VFeRhPt (Pmmm, No. 47), at 6 GPa by PBEsol+DMFT -> Sommerfeld parameter γ 17.836 mJ/(mol K²)
La₂AgNiSb₂ (P6̄m2, No. 187) by PBEsol+DMFT -> Sommerfeld parameter γ 14.454 mJ/(mol K²)
PdB (I4₁/amd, No. 141) by PBEsol+DMFT -> Sommerfeld parameter γ 1.314 mJ/(mol K²)
ordered Ta₀.₅Nb₀.₅P (Pc, No. 7) by PBEsol+DMFT -> Sommerfeld parameter γ 0.140 mJ/(mol K²)
NiPS (P2₁/c, No. 14), (001) face, 10.9 Å film by PBEsol+DMFT -> Sommerfeld parameter γ 4.770 mJ/(mol K²)
BaRh₂GaAs (I4mm, No. 107) by PBEsol+DMFT -> Sommerfeld parameter γ 3.565 mJ/(mol K²)
FeRhIr₄ (Amm2, No. 38) by PBEsol+DMFT -> Sommerfeld parameter γ 34.146 mJ/(mol K²)
HfTiCoIn (P4mm, No. 99), +2% uniaxial strain along [110], other dimensions held by PBEsol+DMFT -> Sommerfeld parameter γ 14.004 mJ/(mol K²)
Ru₃Co (P6₃/mmc, No. 194), (101̄0) face, 4.6 Å film by PBEsol+DMFT -> Sommerfeld parameter γ 25.712 mJ/(mol K²)
VCrMnSi (F4̄3m, No. 216) by PBEsol+DMFT -> Sommerfeld parameter γ 17.908 mJ/(mol K²)
YNiHgSn₂ (I4̄m2, No. 119) by PBEsol+DMFT -> Sommerfeld parameter γ 3.825 mJ/(mol K²)
Co₂Pt₂Ni (Imm2, No. 44) by PBEsol+DMFT -> Sommerfeld parameter γ 84.10 mJ/(mol K²)
TaCo₄Cu (F4̄3m, No. 216) by PBEsol+DMFT -> Sommerfeld parameter γ 38.790 mJ/(mol K²)
SrMnCoAs₂ (F222, No. 22) by PBEsol+DMFT -> Sommerfeld parameter γ 16.680 mJ/(mol K²)
V₂CrCo₉ (P4/mmm, No. 123) by PBEsol+DMFT -> Sommerfeld parameter γ 34.14 mJ/(mol K²)
Nb₂ZnC (P6₃/mmc, No. 194), -1% biaxial strain in the (10-10) plane by PBEsol+DMFT -> Sommerfeld parameter γ 2.700 mJ/(mol K²)